compound & symmetry & functional & ΔE$_f$ [eV/atom] \\
\hline
monoclinic Mg$_6$S$_5$Se & C2/m & DFT (PBEsol) & -1.45 \\